Calculated properties

| crystal | space group | theory | remark | result |
|---|---|---|---|---|
| intermetallic BaAgZn₆ | No. 123 | HSE06 | - | volume of the unit cell (Z = 1) 172.0 Å³ |
| Cu4FeSi2S7 | C2 | HSE06 | not the ground state | volume of the unit cell (28 atoms) 507.5 Å³ |
| Cu3Au-type Mn₃Sb | - | r²SCAN | - | volume of the unit cell 65.04 Å³; number of atoms in the cell 4 |
| V3Mn2Al2 | R-3m | PET-OMat-S (machine-learned potential) | - | volume of the unit cell (hexagonal axes) 272.0 Å³; number of formula units Z 3 |
| rubidium beryllium fluoride (RbBe₂F₅) | No. 5 | GGA-PBEsol | - | volume of the unit cell (16 atoms) 230.9 Å³ |
| zirconium titanium nitride (ZrTi₅N₆) | No. 12 | GGA-PBE | - | volume of the unit cell (Z = 2) 240.7 Å³; volume per atom 10.03 Å³ |
| CdHgSeTe | Pmc21 | GGA-PBEsol | - | volume of the unit cell 250.7 Å³; number of formula units Z 2 |
| barium tantalum niobium oxide (BaTaNbO₆) | No. 173 | r²SCANh | - | volume of the unit cell 280.1 Å³; number of atoms in the cell 18 |
| HfZrAu₄Cu₂Zn₄ | No. 12 | r²SCAN | - | volume of the unit cell (24 atoms) 391.0 Å³ |
| La₂Rh₂GeSi | No. 99 | r²SCAN | - | volume of the unit cell 130.3 Å³; number of formula units Z 1 |
| LiGa2As2 | Cmmm | PET-OMAD-S (machine-learned potential) | - | volume of the unit cell (Z = 2) 181.6 Å³; volume per atom 18.16 Å³ |
| intermetallic RuIr | No. 187 | PET-OMAD-S (machine-learned potential) | - | volume of the unit cell (2 atoms) 27.31 Å³ |
| dysprosium thorium silicide (Dy₂ThSi₄) | No. 71 | r²SCAN | - | volume of the unit cell 294.0 Å³; number of formula units Z 2; volume per atom 21.00 Å³ |
| B2 NiGa | No. 221 | revTPSS | - | volume of the unit cell (2 atoms) 23.60 Å³; volume per atom 11.80 Å³ |
| InGaPAs | No. 160 | WC | - | volume of the unit cell (hexagonal axes, 12 atoms) 294.8 Å³; volume per atom 24.57 Å³ |
| Zr₂SbSi₃ | No. 12 | GGA-PBE | - | volume of the unit cell (Z = 4) 446.7 Å³; volume per atom 18.61 Å³ |
| Cs₂KRbMg₂Cd₂Sb₄ | No. 42 | r²SCAN | - | volume of the unit cell (48 atoms) 1703 Å³ |
| LiCuTa2O6 | R32 | GGA-PBE | - | volume of the unit cell (hexagonal axes) 334.1 Å³; number of formula units Z 3 |
| Ti₂Pt₂S₃Se₅ | No. 6 | HSE06+D3(BJ) | - | volume of the unit cell 233.1 Å³; number of atoms in the cell 12; volume per atom 19.43 Å³ |
| SbInTe2 | R-3m | r²SCAN | - | volume of the unit cell (hexagonal axes) 385.1 Å³; number of atoms in the cell 12 |
| Ba2Sr | Immm | r²SCAN | - | volume of the unit cell (Z = 2) 381.3 Å³; volume per atom 63.55 Å³ |
| intermetallic WMoRuIr₅ | No. 25 | GGA-PBEsol | - | volume of the unit cell (Z = 1) 113.5 Å³ |
| 3R-molybdenum ditelluride | - | rev-vdW-DF2 | - | volume of the unit cell (hexagonal axes, 9 atoms) 231.7 Å³ |
| lithium silver oxide (LiAgO) | No. 67 | r²SCAN | - | volume of the unit cell (12 atoms) 146.8 Å³ |